With HSEsol, we obtain for Co1 F6 Rb1 (space group No. 166) a net magnetization of 0.25 μB/atom.

Calculations on Cl2 F2 Hg1 Rb2 (space group No. 139) with r²SCAN+rVV10 yield a Vzz(Rb) of 1.51 ×10²¹ V/m², a quadrupole asymmetry parameter for rubidium of 0.00, an unsigned quadrupole coupling constant (QCC) of Rb of 4.89 MHz, a highest nuclear quadrupole resonance frequency of rubidium of 2.44 MHz, a Vzz(Cl) of 12.3 ×10²¹ V/m² and a quadrupole asymmetry parameter for chlorine of 0.00.

With DFT-r2SCAN, we obtain for Nb2 Rh5 Si1 (space group No. 55) a N_4d(EF) of Nb in states/(eV·Nb atom) of 1.48, a N_4d(EF) of Rh in states/(eV·Rh atom) of 0.50 and a N_3p(EF) of Si in states/(eV·Si atom) of 0.18.

Calculations on holes in CaMgSi2O6 (space group C2/c) with HSE06 + spin-orbit coupling (remark: The holes are so heavy that they may hop rather than move in bands, which the calculation assumes) yield a maximum power factor per unit relaxation time (PF/τ) at 300 K of 12 ×10¹⁰ W/(m K² s), a maximum power factor per unit relaxation time (PF/τ) at 600 K of 14 ×10¹⁰ W/(m K² s) and a maximum power factor per unit relaxation time (PF/τ) at 900 K of 15 ×10¹⁰ W/(m K² s).

With DFT-r2SCAN, we obtain for La7In (space group Fm-3m) a D(EF) of 1.20 per eV per atom.

Calculations on HfZrIr2Co2In2 (space group P-4m2) with HSE03 yield a mean density of states in a window of roughly ±0.2 eV centred on EF of 0.276 states/eV per atom, a DOS spin polarization near EF of 79.44 % and a largest local spin magnetic moment μ_spin of 1.629 μB.

Calculations on Ag1 Ba1 In1 Se3 (space group No. 11) with HSE06 + spin-orbit coupling yield an undoped Seebeck coefficient at 900 K in the density-of-states scattering model of -724 μV K⁻¹.

With DFT-r2SCAN, we obtain for S substituting for Se in antifluorite Na2Se (space group Fm-3m) (1 in 8) a lattice parameter along the a axis of 6.736 Å, an average distance from the dopant site to its 8 nearest neighbors of 2.867 Å and a relative change in mean atomic volume of -1.329 %.

Calculations on Ba2 Ca1 F6 (space group No. 71) with DFT-r2SCAN yield a one-dimensional r.m.s. amplitude of vibration of barium atoms at 298 K of 0.089 Å, a one-dimensional r.m.s. amplitude of vibration of calcium atoms at 298 K of 0.101 Å and a one-dimensional r.m.s. amplitude of vibration of fluorine atoms at 298 K of 0.116 Å.

With PBE0, we obtain for Sc on Hf's site next to interstitial F in monoclinic HfO2 (space group P21/c) (remark: the host may rearrange around Sc_Hf–F_i(-1); Sc_Hf–F_i can rearrange into a lower defect) a (-/2-) CTL above the VBM of 2.00 eV.

Calculations on In2 Nb1 Ti1 (space group No. 123) with DFT-r2SCAN yield a modulus of elasticity in shear of 57.4 GPa, an elastic modulus (E) of 146 GPa, a transverse contraction ratio of 0.27, a D_calc of 8.01 g/cm^3, a bulk modulus under hydrostatic loading of 108 GPa and a universal anisotropy index (5G_V/GR + KV/KR − 6) of 1.7.

With DFT-r2SCAN, we obtain for Cs9 O3 Tl4 (space group No. 197) a 2p orbital population per O atom (occupied states) of 5.4 and a mean energy of the filled oxygen 2p states measured from the Fermi level of -1.27 eV.

With r²SCAN with HSE06 band edges, we obtain for Se-site F in Be1 Mg1 Se2 (space group No. 122) (at the chemical potential limit most favorable to the defect) a defect formation energy with EF halfway between the VBM and CBM of 1.22 eV.

Calculations on Al1 Au1 Cu1 Ti1 (space group No. 216) with DFT-r2SCAN yield a 3p orbital population per Al atom (occupied states) of 2.8 and a mean energy of the filled aluminum 3p states measured from the Fermi level of -4.03 eV.

Calculations on C6H8N10O10 (space group No. 2) (at 6 GPa) with HSE06+BSE yield a binding energy Eb of the lowest-energy direct exciton of 2.007 eV.

With r²SCAN + spin-orbit coupling, we obtain for spinel MgRh2O4 (space group Fd-3m) (remark: The undoped crystal's own electrons and holes change the coefficient by 10 μV/K or more up to 10¹⁸ per cm³ at 900 K, and the second set's often at heavier doping and lower temperature too. Those values hang on the gap, and on giving electrons and holes the same relaxation time. r2SCAN usually makes a gap too narrow. HSE06 gives these bands a gap of 3.12 eV; The holes are so heavy that they may hop rather than move in bands, which the calculation assumes) an intrinsic carrier concentration at 900 K of 7e+16 cm⁻³.

Calculations on Cu2 In2 S5 Zn1 (space group No. 8) with DFT-r2SCAN yield a dE_g/dP of 46.1 meV/GPa, a computed band gap volume deformation potential of -3.41 eV, a computed direct-gap volume deformation potential aV of -3.39 eV and a bulk modulus under hydrostatic loading of 74.0 GPa.

Calculations on double perovskite NiMnSc2O6 with r²SCAN+U+rVV10 yield a D_calc of 5.09 g/cm^3 and a formation energy ΔEcp relative to the most competing phases of 12 meV per atom.

Calculations on Ba2 Si2 Te5 (space group No. 33) with DFT-HSE06 yield a computed lowest direct bandgap of 2.01 eV, a bandgap calculated with spin–orbit coupling (SOC) of 1.90 eV and a computed minimum vertical band gap in the presence of SOC of 1.96 eV.

Calculations on C1 Ga3 N3 Si1 (space group No. 6) with r²SCANh yield a computed Eg of 3.80 eV.

With DFT-r2SCAN, we obtain for Ga2 Hf2 Ta1 (space group No. 127) a plasma frequency of 3.21 eV, an RMS Fermi velocity of 3.45 ×10⁵ m/s, a ρλ of 17.3 ×10⁻¹⁶ Ω m², a smallest intraband plasma frequency of 3.11 eV, a highest plasma frequency ωp in any direction of 3.40 eV and a ρλ product along the best axis of 15.3 ×10⁻¹⁶ Ω m².

Calculations on LiPdGaF6 (space group P-31c) with DFT-r2SCAN yield a formation enthalpy of -2.48 eV atom⁻¹.

With DFT-PBEsol, we obtain for Cd2 Mg1 Te4 Zn1 (space group No. 160) (-2.25% biaxial strain in (0001), no Poisson relaxation) an electron effective mass of 0.10 m0.

With DFT-r2SCAN, we obtain for Y6Ir5Ag (space group Immm) an average volume per atom of 20.4 Å³/atom.

With DFT-r2SCAN, we obtain for Nb2V3Ge (space group R-3m) a D(EF) of 0.92 per eV per atom.

Calculations on Ag2 As1 Cs4 P1 (space group No. 38) with revPBE0 yield a computed Eg of 2.39 eV.

With r²SCAN+rVV10, we obtain for Sr3P4 (010) [Fdd2] covered by Bi2Te2Se (0001) [R-3m] an ideal work of separation (W_sep) of 0.47 J m⁻² and a closest atomic contact across the interface of 3.16 Å.

Calculations on a film of Ti2InN (0001) [P6_3/mmc] on BeTe (110) [F-43m] with r²SCAN+rVV10 with HSE06 band edges (remark: this method failed a lab check: a barrier's change between two metals on one substrate) yield an Ec − EF at the interface of 0.952 eV and an EF − Ev at the interface of 1.43 eV.

Calculations on Cl6 In2 Pu1 Tl1 (space group No. 14) with r²SCAN+U yield a mean atoms-in-molecules (AIM) basin volume for Tl of 33.4 Å³, a mean atoms-in-molecules (AIM) basin volume for In of 32.0 Å³, a mean atoms-in-molecules (AIM) basin volume for Pu of 20.5 Å³ and a mean atoms-in-molecules (AIM) basin volume for Cl of 33.9 Å³.

With r²SCAN with HSE06 band edges, we obtain for the Lu3W/SiO2 interface (remark: a learned potential made the glass; doubtful) an EF − Ev at the interface of 5.98 eV.

With DFT-r2SCAN, we obtain for B2 Ga1 Mg2 Rh5 (space group No. 127) an rms thermal displacement of Mg atoms parallel to c at 298 K of 0.074 Å, a u_rms of Mg perpendicular to c at 298 K of 0.089 Å, an rms thermal displacement of Rh atoms parallel to c at 298 K of 0.062 Å, a u_rms of Rh perpendicular to c at 298 K of 0.062 Å, an rms thermal displacement of Ga atoms parallel to c at 298 K of 0.063 Å and a u_rms of Ga perpendicular to c at 298 K of 0.065 Å.

With DFT-r2SCAN, we obtain for CmCoH4 (space group No. 63) an effective mass of holes in the c direction of 0.40 m0, a m*h,a of 0.78 m0 and a hole effective mass along the b axis of 1.6 m0.